r²SCAN+D3(BJ) run on S4 Te2 Ti3 (space group P3m1, #156) finished: unit cell volume = 195.3 Å³, number of formula units Z = 1, volume per atom = 21.70 Å³